First-principles data

At the r²SCAN level, NbTc in P4/nmm shows a conventional cell volume (4 atoms) of 64.36 Å³. At the r2SCAN+rVV10 level, potassium bismuth copper sulfide (KBiCu2S3) in P-1 shows a conventional cell volume of 609.8 Å³ and a number of formula units Z of 4. According to r²SCAN, mercury telluride (HgTe3) in C2 has a conventional cell volume (8 atoms) of 273.3 Å³. According to r²SCAN, the Mn-Fe-Co-Pt compound MnFe3Co3Pt in Pmm2 has a conventional cell volume of 98.35 Å³ and a number of formula units Z of 1.